First-principles data

crystal  symmetry  method  result
monoclinic BSH  P21/m  evGW+BSE  binding energy of the lowest direct exciton 0.968 eV; refractive index at 589 nm with excitons 1.912
Cs2SrF4  I4/mmm  HSE06+BSE  binding energy of the lowest direct exciton 1.375 eV; energy of the lowest bright exciton 6.245 eV; refractive index at 589 nm with excitons 1.571